tetragonal Ni5SnS2 in I4/mmm by r²SCAN+rVV10 -> shortest Ni–S distance 2.19 Å, shortest Ni–Sn distance 2.57 Å
AgFeS2O8 in C2/m, Mn substituting for Fe, 1 in 4 by r²SCAN (remark: not the ground state) -> lattice parameter a 8.020 Å, unit-cell parameter b 5.231 Å, lattice constant c 7.264 Å, mean distance between the dopant and its 6 nearest neighbours 2.014 Å, relative change in volume per atom -0.411 %